Calculated properties

According to DFT (r2SCAN), Ag2PdO2 (Immm) has a cell volume V (10 atoms) of 136.4 Å³.
At the DFT (LDA) level, SrAuIn2Ge (I4mm) shows a cell volume V of 233.1 Å³ and a number of atoms in the cell of 10.